DFT results

* C12H14N2O2S [P2_1]: r2SCAN + spin-orbit coupling SOC-induced valence-band spin splitting 9 meV, spin splitting of the conduction band 0.00 meV
* Zn4V2O9 [P-3c1]: r2SCAN + spin-orbit coupling SOC-induced valence-band spin splitting 0.00 meV, linear spin-splitting coefficient for holes 0.00 eV Å, spin splitting of the conduction band 0.00 meV, conduction-band spin-splitting coefficient α 0.00 eV Å
* C15H11NO2S [P-1]: r2SCAN + spin-orbit coupling SOC-induced valence-band spin splitting 0.00 meV, linear spin-splitting coefficient for holes 0.00 eV Å, spin splitting of the conduction band 0.00 meV, conduction-band spin-splitting coefficient α 0.00 eV Å
* LiLa(CN2)2 [P2_1/m]: r2SCAN + spin-orbit coupling SOC-induced valence-band spin splitting 0.00 meV, linear spin-splitting coefficient for holes 0.00 eV Å, spin splitting of the conduction band 0.00 meV, conduction-band spin-splitting coefficient α 0.00 eV Å